Simulation summary

[GGA-PBEsol] NaLiHg2 (Cmcm): rise of the phonon-limited resistivity with temperature at 300 K = 0.34 % per K